Calculated properties

Crystal	Symmetry	Method	Result
Hf<sub>4</sub>CoNiP<sub>2</sub>	#6	DFT (r2SCAN)	P 3p PDOS per atom integrated over occupied states 3.8; barycentre of the filled part of the P 3p band referenced to the Fermi energy -4.58 eV
Ti3W2MoB4	Amm2	DFT (r2SCAN)	Ti 3d PDOS per atom integrated over occupied states 2.9; barycentre of the filled part of the Ti 3d band referenced to the Fermi energy -1.97 eV; W 5d PDOS per atom integrated over occupied states 4.9; barycentre of the filled part of the W 5d band referenced to the Fermi energy -3.05 eV; Mo 4d PDOS per atom integrated over occupied states 5.2; barycentre of the filled part of the Mo 4d band referenced to the Fermi energy -2.88 eV
Cu<sub>2</sub>InAlSe<sub>4</sub>	#121	DFT (r2SCAN)	Se 4p PDOS per atom integrated over occupied states 4.7; centre of gravity of the occupied Se 4p states with respect to the top of the valence band -3.81 eV
C<sub>5</sub>H<sub>7</sub>NO<sub>5</sub>S	#14	r²SCAN+rVV10	C 2p PDOS per atom integrated over occupied states 2.7; centre of gravity of the occupied C 2p states with respect to the top of the valence band -4.84 eV; H 1s PDOS per atom integrated over occupied states 0.7; centre of gravity of the occupied H 1s states with respect to the top of the valence band -5.04 eV; O 2p PDOS per atom integrated over occupied states 4.6; centre of gravity of the occupied O 2p states with respect to the top of the valence band -3.49 eV
Sr<sub>2</sub>CeNpAs<sub>4</sub>	#10	r²SCAN+rVV10	Ce 5d PDOS per atom integrated over occupied states 2.2; Ce 4f PDOS per atom integrated over occupied states 1.0; centre of gravity of the occupied Ce 4f states with respect to the top of the valence band -0.61 eV; Np 6d PDOS per atom integrated over occupied states 2.4; Np 5f PDOS per atom integrated over occupied states 3.9; centre of gravity of the occupied Np 5f states with respect to the top of the valence band -0.90 eV
Sc<sub>12</sub>ZnAl<sub>3</sub>	#123	DFT (r2SCAN)	Sc 3d PDOS per atom integrated over occupied states 1.9; barycentre of the filled part of the Sc 3d band referenced to the Fermi energy -1.05 eV; Zn 3d PDOS per atom integrated over occupied states 9.9; barycentre of the filled part of the Zn 3d band referenced to the Fermi energy -6.72 eV; Al 3p PDOS per atom integrated over occupied states 2.8; barycentre of the filled part of the Al 3p band referenced to the Fermi energy -1.82 eV
CsTlHg2Cl6	C2/c	r²SCAN+rVV10	Cs 5p PDOS per atom integrated over occupied states 6.0; centre of gravity of the occupied Cs 5p states with respect to the top of the valence band -6.58 eV; Tl 6s PDOS per atom integrated over occupied states 1.9; centre of gravity of the occupied Tl 6s states with respect to the top of the valence band -3.12 eV; Tl 6p PDOS per atom integrated over occupied states 0.8; Hg 5d PDOS per atom integrated over occupied states 9.9
SrAl<sub>2</sub>TiO<sub>6</sub>	#15	DFT (r2SCAN)	Al 3p PDOS per atom integrated over occupied states 0.7; centre of gravity of the occupied Al 3p states with respect to the top of the valence band -3.23 eV; Ti 3d PDOS per atom integrated over occupied states 2.1; centre of gravity of the occupied Ti 3d states with respect to the top of the valence band -2.74 eV; O 2p PDOS per atom integrated over occupied states 5.1; centre of gravity of the occupied O 2p states with respect to the top of the valence band -2.08 eV